DFT results

Compound & Symmetry & System & Method & S (600 K, doping 1e+18 cm⁻³) [μV K⁻¹] & S (600 K, doping 1e+19 cm⁻³) [μV K⁻¹] & S (600 K, doping 1e+20 cm⁻³) [μV K⁻¹] & S (600 K, doping 1e+21 cm⁻³) [μV K⁻¹] \\
\hline
AlGa2AsTe3 & Cm, #8 & hole transport & HSE06 + spin-orbit coupling & 574 & 380 & 195 & 48 \\
BiSF & Pnma, #62 & electrons in the conduction band & r2SCAN + spin-orbit coupling & -646 & -448 & -253 & -82 \\